Simulation summary

| Formula | Space group | Method | Result |
|---|---|---|---|
| BaCs2ClI3 | Immm, no. 71 | r2SCAN0 | volume of the conventional unit cell 782.9 Å³; number of formula units Z 2 |
| C6H5BrN2 | P-1 | r2SCAN+D3(BJ) | unit cell volume 338.9 Å³; number of formula units Z 2 |
| Ti3CaN4 | P6_3/mmc, no. 194 | DFT-r2SCAN | unit cell volume (16 atoms) 166.2 Å³ |
| indium bismuthide | P6_3/mmc, no. 194 | DFT-PBE | cell volume 127.5 Å³; number of formula units Z 2; volume per atom 31.87 Å³ |
| CH3LaO7S | P4_3, no. 78 | r2SCAN+rVV10 | unit cell volume (Z = 4) 564.7 Å³; volume per atom 10.86 Å³ |
| NiCo2Er4Si3I | P-6m2, no. 187 | DFT-r2SCAN | unit cell volume 218.7 Å³; number of atoms in the cell 11 |
| Y2Cu2Sn | P2/m | DFT-PBEsol | unit-cell volume 102.6 Å³; number of atoms in the cell 5 |
| SrCu(CO3)2 | P-1 | r2SCAN+U | conventional cell volume 117.6 Å³; number of atoms in the cell 10; volume per atom 11.76 Å³ |
| cadmium orthogermanate | C2/m, no. 12 | SevenNet-l3i5+D3(BJ) (machine-learned potential) | unit cell volume 167.3 Å³; number of formula units Z 2; volume per atom 11.95 Å³ |
| In5AlN6 | P31m, no. 157 | GFN1-xTB (tight binding) | unit-cell volume (12 atoms) 197.7 Å³; volume per atom 16.48 Å³ |
| IrMoO6 | P4/mmm, no. 123 | PET-OMat-S (machine-learned potential) | volume of the unit cell (8 atoms) 109.6 Å³; volume per atom 13.70 Å³ |
| K2FrF3 | P-3m1, no. 164 | DFT-HSE06 | cell volume V 136.0 Å³; number of atoms in the cell 6 |
| C10H10O4S2 | P-1 | rVV10 | cell volume V 255.2 Å³; number of atoms in the cell 26 |
| Cd4S3Se | Pmmm, no. 47 | HSE03 | unit cell volume 168.5 Å³; number of formula units Z 1 |
| Al4Ni2TaTi | Pmm2, no. 25 | DFT-PBEsol | volume of the unit cell (Z = 1) 114.0 Å³; volume per atom 14.25 Å³ |
| NiTa5 | Cmmm, no. 65 | PET-OMat-S (machine-learned potential) | volume of the unit cell 204.5 Å³; number of atoms in the cell 12; volume per atom 17.04 Å³ |
| Al3Co | P4/mmm, no. 123 | r2SCAN+rVV10 | unit cell volume (4 atoms) 54.82 Å³ |
| Ni3Y2Si6 | Cmmm, no. 65 | DFT-r2SCAN | unit cell volume (22 atoms) 334.4 Å³; volume per atom 15.20 Å³ |
| Cd3MgS3Se | Pmm2 | DFT (LDA) | cell volume V 192.6 Å³; number of formula units Z 1; volume per atom 24.08 Å³ |
| ZrIn2MgN4 | Pmm2, no. 25 | PET-OMAD-S (machine-learned potential) | cell volume (Z = 1) 112.3 Å³ |
| Ti2N2S | I4/mmm, no. 139 | LC-ωPBE | conventional cell volume 160.7 Å³; number of atoms in the cell 10; volume per atom 16.07 Å³ |
| Cu2In2Te3S | C2 | BEEF-vdW | conventional cell volume 470.6 Å³; number of atoms in the cell 16 |
| Sn3CoNi3 | Cm, no. 8 | MACE-MPA-0 (machine-learned potential) | volume of the unit cell (14 atoms) 231.1 Å³ |
| AgS2TaO7 | Cmcm, no. 63 | MACE-MPA-0+D3(BJ) (machine-learned potential) | volume of the unit cell (Z = 4) 635.7 Å³ |
| CuAu5 | P-3m1, no. 164 | DFT-HSE06 | unit cell volume (Z = 1) 100.7 Å³ |
| KSr2ScSe4 | Cmmm | DFT-r2SCAN | cell volume 458.2 Å³; number of atoms in the cell 16 |
| AuNiPdSn | P3m1 | DFT-PBEsol | cell volume V 66.18 Å³; number of formula units Z 1 |
| PbCdSe2 | P4/mmm, no. 123 | PBEsol+SOC | unit cell volume (Z = 1) 101.1 Å³; volume per atom 25.28 Å³ |
| InCd2P | Cmcm, no. 63 | MACE-MPA-0 (machine-learned potential) | unit-cell volume 415.2 Å³; number of formula units Z 4 |
| fcc platinum | - | DFT-r2SCAN | unit cell volume (4 atoms) 61.32 Å³ |
| Ni2BaAs2 | C2/m, no. 12 | DFT-PBE | cell volume (10 atoms) 204.7 Å³ |
| Mg4S2SeTe | P3m1, no. 156 | SevenNet-0+D3(BJ) (machine-learned potential) | unit cell volume 204.7 Å³; number of formula units Z 1 |